| Compound | Symmetry | Case | Functional | Result |
|---|---|---|---|---|
| O3-RhNaO<sub>2</sub> | R-3m | electrons in the conduction band | r2SCAN+SOC | Seebeck coefficient at 600 K (doping 1e+18 per cm³) -740 μV/K; Seebeck coefficient at 600 K (doping 1e+19 per cm³) -541 μV/K; Seebeck coefficient at 600 K (doping 1e+20 per cm³) -345 μV/K; Seebeck coefficient at 600 K (doping 1e+21 per cm³) -163 μV/K |
| inverse spinel Ga<sub>2</sub>NiO<sub>4</sub> | Imma | - | r2SCAN+U and HSE06 | strongest infrared line 409 cm-1; strongest infrared line's intensity 843 km/mol; total infrared intensity 4197 km/mol; highest polar longitudinal frequency 728 cm-1 |